W3Al–a-HfSiO4 interface / r2SCAN (remark: a learned potential made the glass; this method failed a lab check: effective work function on HfO₂) / metal gate effective work function: 3.978 eV